First-principles data

formula, symmetry, case, method, remark, result
AcMn3Cr4O12, Im-3, -, HSE06, -, calculated band gap 3.35 eV
Hg5Te4Se, R3m, -, r2SCAN+rVV10, -, total magnetic moment per atom 0.00 Bohr magnetons per atom
K4PbO4, P-1, holes, r2SCAN+SOC, "The holes are so heavy that they may hop rather than move in bands, which the calculation assumes", absolute Seebeck coefficient S(T = 900 K) at doping level N = 1e+18 cm⁻³ 918 uV/K; absolute Seebeck coefficient S(T = 900 K) at doping level N = 1e+19 cm⁻³ 719 uV/K; absolute Seebeck coefficient S(T = 900 K) at doping level N = 1e+20 cm⁻³ 521 uV/K; absolute Seebeck coefficient S(T = 900 K) at doping level N = 1e+21 cm⁻³ 323 uV/K
Ta5W3N8, C2/m, -, MACE-MPA-0 (machine-learned potential), -, mean atomic volume 10.6 Å3/atom